DFT results

compound & space group & method & logarithmic volume derivative of the magnetic moment & bulk modulus [GPa] \\
\hline
FeLaC2 & P41 & r²SCAN & 1.38 & 136 \\
YCo4 & I4/mmm & r²SCAN & 0.55 & 135 \\
Cr3Co & Pm-3n & r²SCAN & 3.64 & 133 \\
AgSc2La & P4/mmm & r²SCAN & 0.35 & 49.9 \\
Mg4Sc3Y & P4/mmm & r²SCAN & 1.48 & 49.4 \\
RuBa2O5 & P4/mmm & r²SCAN & 0.24 & 71.8 \\
CoMg2Ge2 & C2/m & r²SCAN & 9.11 & 79.8 \\
IrMnZr & Imma & r²SCAN & 1.10 & 179 \\